Calculated properties

Calculations on BaAgVF6 (barium silver vanadium fluoride) (P-31c) with PBE+U yield a unit cell volume of 324.2 Å³ and a number of atoms in the cell of 18. With r²SCAN, we obtain for YTi4N6 (Cmcm) a cell volume (44 atoms) of 462.0 Å³ and a volume per atom of 10.50 Å³. With PBE, we obtain for CsCl-type RhIn (Pm-3m) a unit cell volume of 34.35 Å³ and a number of formula units Z of 1. With r²SCAN, we obtain for zincospiroffite (O8Te3Zn2) a volume of the conventional unit cell of 769.1 Å³ and a number of formula units Z of 4.